Computed values

Compound, Space group, Method, Result
Sc6Mg2N, Fm-3m, r²SCAN, Sc-3d N(E_F) per eV per Sc atom 0.92; N-2p N(E_F) per eV per N atom 0.022
monoclinic Mg3Ir2Al7, C2/c, r²SCAN, Ir-5d N(E_F) per eV per Ir atom 0.36; Al-3p N(E_F) per eV per Al atom 0.32
Pd4Pt2Zn, C2/m, r²SCAN, Pd-4d N(E_F) per eV per Pd atom 1.14; Pt-5d N(E_F) per eV per Pt atom 1.34; Zn-3d N(E_F) per eV per Zn atom 0.013
orthorhombic Sc2AsSe, Pmmn, r²SCAN, Sc-3d N(E_F) per eV per Sc atom 0.65; As-4s N(E_F) per eV per As atom 0.003; As-4p N(E_F) per eV per As atom 0.051; Se-4p N(E_F) per eV per Se atom 0.053